Simulation summary

According to HSE, orthorhombic aluminum hydroxide (Al(OH)3) in P2_12_12_1, no. 19 has a theoretical least direct gap of 7.93 eV and a theoretical band gap with spin-orbit coupling of 7.90 eV.
At the HSE level, trigonal PuMg2Cs3Br9 in P-3m1, no. 164 shows a theoretical least direct gap of 0.89 eV.
At the HSE level, trigonal RhZnAgF6 in P-31c, no. 163 shows a theoretical least direct gap of 4.03 eV and a theoretical band gap with spin-orbit coupling of 3.87 eV.
According to HSE, Ba2MgBi2 in Cmc21 has a theoretical least direct gap of 0.95 eV, a theoretical band gap with spin-orbit coupling of 0.46 eV and a theoretical least direct gap with spin-orbit coupling of 0.46 eV.
According to HSE, trigonal Bi2CaBa3O9 in P-3m1, no. 164 has a theoretical least direct gap of 1.42 eV, a theoretical band gap with spin-orbit coupling of 1.38 eV and a theoretical least direct gap with spin-orbit coupling of 1.38 eV.
At the HSE level, monoclinic Cu2BaCs2H6 in C2/m, no. 12 shows a theoretical least direct gap of 2.40 eV and a theoretical band gap with spin-orbit coupling of 2.38 eV.
At the r2SCAN+U+rVV10 level, monoclinic NH4Fe(HCO2)Cl2 in C2/c, no. 15 shows a theoretical least direct gap of 3.12 eV.
According to r2SCAN+rVV10, monoclinic Pb2Rb2Se2S in C2/m, no. 12 has a theoretical least direct gap of 1.40 eV and a theoretical band gap with spin-orbit coupling of 0.81 eV.
According to HSE, trigonal ScGdCs2Se4 in P-3m1, no. 164 has a theoretical least direct gap of 2.44 eV.
At the HSE level, triclinic BaV2P4O14 in P-1, no. 2 shows a theoretical least direct gap of 3.29 eV.
At the HSE level, orthorhombic Pa2Si2O9 in Pmmn, no. 59 shows a theoretical least direct gap of 5.11 eV.
According to GW (G₀W₀@HSE06), orthorhombic ordered InSb0.75P0.25 in Pmm2, no. 25 has a theoretical least direct gap of 0.28 eV, a quasiparticle weight at valence top of 0.74 and a quasiparticle weight at conduction bottom of 0.75.